## Ba$_{3}$SnP$_{4}$ in Pnma, no. 62
r2SCAN+rVV10 results
computed VBM–CBM gap: 0.76 eV

## MgZr3N in Pmmm
r2SCAN meta-GGA results
computed VBM–CBM gap: 0.00 eV

## Sn$_{6}$H$_{12}$N$_{3}$OP in R3m, no. 160
HSE06+D3 results
computed VBM–CBM gap: 3.35 eV

## Pd$_{2}$Se$_{3}$ in Pmmn, no. 59
HSE06 hybrid DFT results
computed VBM–CBM gap: 0.89 eV

## Ag4SiGeS6 in P1, -1% uniaxial strain along [100]
HSE06 hybrid DFT results
computed VBM–CBM gap: 2.07 eV

## Cd2GeSiP4 in I-4
DD-RSH-CAM with spin-orbit coupling results
computed VBM–CBM gap: 2.09 eV

## ZnGeO$_{3}$ in Amm2, no. 38
HSE06 hybrid DFT results
computed VBM–CBM gap: 3.35 eV

## Rb$_{2}$VTe$_{2}$S in P-1, no. 2
HSE06 hybrid DFT results
computed VBM–CBM gap: 1.90 eV